Simulation summary

| compound | space group | functional | plasma frequency [eV] | rms Fermi velocity [×10⁵ m/s] | resistivity times mean free path [×10⁻¹⁶ Ω m²] | lowest plasma frequency [eV] | highest plasma frequency [eV] | resistivity times mean free path along best axis [×10⁻¹⁶ Ω m²] |
|---|---|---|---|---|---|---|---|---|
| SrLa(BO3)2 | C2/c | DFT (r2SCAN) | 0.73 | 1.32 | 132 | 0.11 | 1.22 | 49.1 |
| monoclinic Ag2Au5Sr4 | P2/m, #10 | DFT (r2SCAN) | 3.90 | 6.96 | 24.3 | 3.57 | 4.37 | 20.0 |